Ti8In4BN3 (space group P-3m1) by DFT (r2SCAN) -> unit cell volume 236.8 Å³, number of atoms in the cell 16
CaY2Pd3 (space group P-1) by DFT (r2SCAN) -> unit cell volume (12 atoms) 280.4 Å³
Ti4Ru (space group I4/m) by DFT (r2SCAN) -> unit cell volume 160.5 Å³, number of formula units Z 2
BeAg2SnS4 (space group I-4) by PET-OMat-S (machine-learned potential) -> unit cell volume 345.7 Å³, number of atoms in the cell 16
Y3CoAl3Sn2 (space group P-62m) by DFT (PBEsol) -> unit cell volume (9 atoms) 186.9 Å³
Tb2Ni3B6 (space group Cmmm) by DFT (r2SCAN) -> unit cell volume 231.7 Å³, number of atoms in the cell 22
In2S3 (space group R-3c) by DFT (r2SCAN) -> unit cell volume (hexagonal axes, 30 atoms) 669.5 Å³
CsAu3Tl2P2 (space group R-3m) by r2SCAN+rVV10 -> unit cell volume (hexagonal axes, Z = 3) 631.2 Å³, volume per atom 26.30 Å³
La4Hf3ZrO14 (space group R-3m) by DFT (PBE) -> unit cell volume (hexagonal axes, 66 atoms) 954.8 Å³
Y2WCrC3 (space group Cm) by DFT (r2SCAN) -> unit cell volume 199.9 Å³, number of atoms in the cell 14, volume per atom 14.28 Å³
TaTiCo3Al3 (space group Pmm2) by rVV10 (remark: doubtful: the cells may be in different spin or electronic states, so their differences needn't come from the stated change) -> unit cell volume 111.1 Å³, number of formula units Z 1
Pb2H2O2ClBr (space group P3m1) by DFT (r2SCAN) -> unit cell volume (8 atoms) 156.3 Å³
pyrite-type PdSb2 by optB88-vdW -> unit cell volume (Z = 4) 295.5 Å³, volume per atom 24.62 Å³
Cd2AsI (space group R3m) by PBE+D3(BJ) -> unit cell volume (hexagonal axes, 12 atoms) 395.7 Å³
Y3AsS2 (space group P-3m1) by DFT (r2SCAN) -> unit cell volume 133.8 Å³, number of atoms in the cell 6
CaNb2Ir2 (space group I4/mmm) by rSCAN -> unit cell volume 206.1 Å³, number of formula units Z 2